CdZnSe2 in R3m; PBEsol; wavenumber of the lowest-lying optical phonon at the Brillouin zone centre (negative if imaginary) 39.82 1/cm; linear CTE α_avg (300 K) 6.234 10⁻⁶/K; mean Gruneisen parameter ⟨γ⟩ (300 K) 0.676; heat capacity at constant pressure (300 K) 95.92 J/(mol K); entropy at 298.15 K 158.76 J/(mol K)
hcp hafnium (Hf); PBEsol; wavenumber of the lowest-lying optical phonon at the Brillouin zone centre (negative if imaginary) 79.79 1/cm; linear CTE α_avg (300 K) 6.370 10⁻⁶/K; mean Gruneisen parameter ⟨γ⟩ (300 K) 1.142; heat capacity at constant pressure (300 K) 25.18 J/(mol K); entropy at 298.15 K 44.96 J/(mol K); vs lab value: linear thermal expansion coefficient 5.9 10⁻⁶/K (α (hcp), 273 to 873 K, isotropic average), Grüneisen parameter 0.98, heat capacity 6.15 cal/(mol K) (alpha, 298 K), standard entropy 43.56 J/(mol K) (hcp, 298.15 K)